Computed values

crystal & symmetry & functional & states at the Fermi level per eV per atom of its element (La 5d) & states at the Fermi level per eV per atom of its element (La 4f) & states at the Fermi level per eV per atom of its element (Pd 4d) & states at the Fermi level per eV per atom of its element (P 3p) \\
\hline
tetragonal Pd$_{5}$MgLaP$_{2}$ & P4/mmm & r2SCAN meta-GGA & 0.27 & 0.036 & 0.17 & 0.18 \\